Simulation summary

We ran PET-OMat-S (machine-learned potential) on ordered Ga1.5Al1.5As1.5Sb0.5Bi (Cm, no. 8) and found that its unit-cell volume (24 atoms) is 665.3 Å³. When Cu2PdCoN (P4/mmm, no. 123) is calculated with AM05, the unit-cell volume is 54.62 Å³ and the number of formula units Z is 1. We ran DFT-HSE06 on Al3RhLa3Ge2 (P-62m, no. 189) and found that its unit-cell volume (Z = 1) is 201.2 Å³ and its volume per atom is 22.35 Å³. When silicon(IV) oxide (C2/c, no. 15) is calculated with non-SCC DFTB (tight binding), the unit-cell volume (24 atoms) is 333.6 Å³. We ran DFT-PBE on Y5VCu5 (Cmcm) and found that its unit-cell volume (44 atoms) is 936.8 Å³. We ran rev-vdW-DF2 on SnRh2Fe (I4/mmm, no. 139) (remark: not the ground state) and found that its unit-cell volume is 119.3 Å³, its number of formula units Z is 2 and its volume per atom is 14.91 Å³. When In4P3As (Amm2, no. 38) is calculated with PET-OMat-S+D3(BJ) (machine-learned potential), the unit-cell volume is 420.8 Å³, the number of formula units Z is 2 and the volume per atom is 26.30 Å³. When InBPAs (R3m, no. 160) is calculated with BEEF-vdW, the unit-cell volume (hexagonal axes) is 231.1 Å³ and the number of formula units Z is 3. We ran DFT-HSE06 on Ga2ZnSSe3 (P1, no. 1) and found that its unit-cell volume is 165.6 Å³, its number of atoms in the cell is 7 and its volume per atom is 23.65 Å³. When monoclinic cobalt diantimonide is calculated with SevenNet-0 (machine-learned potential), the unit-cell volume (Z = 4) is 245.4 Å³. We ran DFT (LDA) on MgIn2SeSTe2 (P1) and found that its unit-cell volume is 204.2 Å³ and its number of formula units Z is 1. When ordered Cs0.5Rb0.5LiS (P4mm, no. 99) is calculated with r2SCAN+D4, the unit-cell volume (6 atoms) is 147.7 Å³. When Al4ThC4 (I4/m, no. 87) is calculated with r2SCAN+rVV10, the unit-cell volume (Z = 2) is 224.3 Å³. When ordered Hg0.4Zn0.6S0.2Se0.8 (R3m, no. 160) is calculated with DFT-r2SCAN, the unit-cell volume (hexagonal axes, 30 atoms) is 738.9 Å³ and the volume per atom is 24.63 Å³. We ran DFT-PBEsol on Ni3V2 (Cmcm, no. 63) and found that its unit-cell volume is 226.0 Å³ and its number of formula units Z is 4. When MgAu2 (Pnma) is calculated with r2SCAN+rVV10, the unit-cell volume (Z = 4) is 205.2 Å³ and the volume per atom is 17.10 Å³. We ran DFT-PBEsol on GeSi5C2 (Pm, no. 6) and found that its unit-cell volume is 117.6 Å³, its number of formula units Z is 1 and its volume per atom is 14.70 Å³. We ran r2SCAN+rVV10 on CrAsTe3 (P3m1, no. 156) and found that its unit-cell volume (Z = 1) is 135.1 Å³ and its volume per atom is 27.01 Å³. When BeZnSe2 (R-3m) is calculated with DFT-PBEsol, the unit-cell volume (hexagonal axes, 12 atoms) is 196.2 Å³. When VHf3O8 (C2/m, no. 12) is calculated with PET-OMat-S (machine-learned potential), the unit-cell volume is 290.8 Å³ and the number of atoms in the cell is 24. We ran DFT-r2SCAN on tristrontium aluminate (I4/mmm, no. 139) and found that its unit-cell volume is 283.6 Å³ and its number of formula units Z is 2. We ran r2SCAN+D3(BJ) on InSbSeTe2 (C2/m, no. 12) and found that its unit-cell volume (20 atoms) is 609.0 Å³. When AlSc5N6 (P31m, no. 157) is calculated with DFT-PBE, the unit-cell volume (12 atoms) is 156.4 Å³. We ran DFT-r2SCAN on Rh9H (I4/mmm, no. 139) and found that its unit-cell volume is 252.0 Å³ and its number of formula units Z is 2.